First-principles data

compound & space group & functional & remark & result \\
\hline
Hf₂Cr₃Pt & R3̄m & GGA-PBEsol & - & cell volume V (hexagonal axes) 268.4 Å³; number of formula units Z 3; volume per atom 14.91 Å³ \\
GeAs (germanium monoarsenide) & C2/m & rVV10 & - & cell volume V 202.0 Å³; number of atoms in the cell 8; volume per atom 25.26 Å³ \\
orthorhombic iron diselenide & - & revPBE+D3 & - & cell volume V (Z = 2) 95.16 Å³; volume per atom 15.86 Å³ \\
Mo₂CSi & Pmm2 & MACE-MPA-0 (machine-learned potential) & doubtful: it relaxed to a cell whose proportions differ from the given one's by over 8% & cell volume V 52.94 Å³; number of formula units Z 1 \\
Ta₂NbIr₃Al₃ & Amm2 & GGA-PBEsol & - & cell volume V (Z = 2) 276.7 Å³ \\
Fe₂ZnGa & P4/mmm & r²SCAN & - & cell volume V 51.08 Å³; number of atoms in the cell 4 \\
KAuTe & P6₃/mmc & rev-vdW-DF2 & - & cell volume V (6 atoms) 188.9 Å³; volume per atom 31.49 Å³ \\
Na₃ErCl₆ & P3̄1c & r2SCAN+rVV10 & - & cell volume V (Z = 2) 508.8 Å³ \\
Ga₃PAsN & Imm2 & optB88-vdW & - & cell volume V 218.7 Å³; number of formula units Z 2 \\
AgBi₃S₆ & P1̄ & GGA-PBEsol & - & cell volume V 239.2 Å³; number of formula units Z 1 \\
ordered ZnSe₀.₃₇₅S₀.₆₂₅ & I4̄3m & r2SCAN+rVV10 & - & cell volume V 1309 Å³; number of atoms in the cell 64; volume per atom 20.45 Å³ \\
Sc₂CI₂ & P3̄m1 & rev-vdW-DF2 & - & cell volume V 114.5 Å³; number of formula units Z 1 \\